r²SCAN+SOC gives the cadmium beryllium selenide Cd₄BeSe₅ (space group I-4, tetragonal) a undoped conductivity over relaxation time (900 K) of 0.00087 ×10¹⁸ per Ω m s.